Calculated properties

We ran r2SCAN on HfSi [Pm-3m] and found that its cell volume V is 35.06 Å³ and its number of formula units Z is 1.

We ran r2SCAN on KInSb3P [P21/m, monoclinic] and found that its cell volume V is 396.1 Å³ and its number of atoms in the cell is 12.